Calculated properties

compound; space group; system; method; remark; result
SrLaPd2In4; Amm2; -; r2SCAN meta-GGA; -; "spectral reflectance R(λ) at 450 nm 57 %; spectral reflectance R(λ) at 550 nm 56 %; spectral reflectance R(λ) at 633 nm 52 %; spectral reflectance R(λ) at 650 nm 52 %"
LaTaGe3; P63/mmc; -; r2SCAN meta-GGA; -; "La 5d PDOS per atom integrated over occupied states 2.1; EF-referenced center of mass of the occupied La 5d partial DOS -3.51 eV; La 4f PDOS per atom integrated over occupied states 0.2; EF-referenced center of mass of the occupied La 4f partial DOS -1.60 eV; Ta 5d PDOS per atom integrated over occupied states 4.2; EF-referenced center of mass of the occupied Ta 5d partial DOS -2.66 eV"
Au2K2P2Se6; C2/m; -; HSE06 hybrid DFT; -; "ε∞ 5.81; refractive index n 2.41; optical birefringence 0.123; sub-bandgap reflectance 0.171; electronic polarisability 47.0 Å³ per formula unit"
ordered Mg0.5Zn0.5SiP2; I-4; -; r2SCAN meta-GGA; -; "refractive index for light polarized perpendicular to the c axis 2.931; refractive index for polarisation parallel to the c-axis 2.949"
Cr3Li3GeO8; R-3m; -; r2SCAN+U; -; "mean Bader charge on lithium atoms 0.91 e; mean Bader charge on chromium atoms 1.83 e; mean Bader charge on germanium atoms 2.47 e; mean Bader charge on oxygen atoms -1.34 e"
amorphous Hf79Y21 oxynitride with 8% N; -; -; r2SCAN+rVV10; a learned potential made the glass; dens. 8.70 g/cm³
AlGa2BSb4; P3m1; (0001) in-plane biaxial strain of -1%; GGA-PBEsol; -; frequency of the lowest Γ-point optical mode (negative values denote imaginary frequencies) 34.67 1/cm
Sc2Y2C; P-3m1; -; r2SCAN meta-GGA; -; "closest Sc–C contact distance 2.32 Å; nearest-neighbour spacing d(Y–Y) 3.42 Å"
Sc3AsSe2; C2/m; -; r2SCAN meta-GGA; -; "Se 4p PDOS per atom integrated over occupied states 4.8; EF-referenced center of mass of the occupied Se 4p partial DOS -5.03 eV"
Bi2PtRh; P-3m1; -; r2SCAN meta-GGA; -; "Bi 6p PDOS per atom integrated over occupied states 3.0; EF-referenced center of mass of the occupied Bi 6p partial DOS -3.73 eV"
Mg2Co2Ga; Immm; -; GGA-PBEsol; -; "density of states N(E) averaged over approximately EF ± 0.2 eV 0.591 states/eV per atom; degree of spin polarisation around EF -11.87 %; highest spin magnetic moment among all atomic sites 0.625 μB"
WMoO4; P-1; -; HSE06 hybrid DFT; -; "mean free path above which phonons carry half of the heat at 300 K (Boltzmann transport, HSE06) 97.1 nm; fraction of the scattering of heat-carrying phonons arising from four-phonon (4ph) processes in an HSE06 Boltzmann transport calculation at 300 K 2.1 %"
Li2CuTaTe4; P-42m; temperature: 300; r2SCAN meta-GGA; -; "lattice thermal conductivity along the most conductive direction at 300 K (BTE, r2SCAN) 5.11 W/m·K; isotope-pure κph at T = 300 K, averaged over directions (BTE, r2SCAN) 3.08 W/m·K; r2SCAN four-phonon scattering fraction for heat-carrying modes at 300 K 32 %; Λ50 at 300 K (phonon BTE, r2SCAN) 91.1 nm; a-axis lattice thermal conductivity at 300 K (r2SCAN, phonon BTE) 2.00 W/m·K; r2SCAN lattice thermal conductivity κL in the b direction at 300 K from the phonon Boltzmann equation 2.00 W/m·K"
C8H11FeO5; P2_1/m; -; r2SCAN+rVV10; -; "C44 11.6 GPa; C55 12.2 GPa; C66 7.1 GPa; C15 0.6 GPa; C25 0.1 GPa; C35 8.7 GPa"
AuClF2; Pnna; -; r2SCAN+rVV10; -; "chlorine electric field gradient (Vzz) -27.1 ×10²¹ V/m²; η of the EFG at Cl 0.53; modulus of the chlorine nuclear quadrupole coupling e²Qq/h 53.5 MHz; highest NQR transition frequency for Cl 28.0 MHz; fluorine electric field gradient (Vzz) 25.0 ×10²¹ V/m²; η of the EFG at F 0.07"
Y3InS2; P63/mmc; -; r2SCAN meta-GGA; -; K0 80 GPa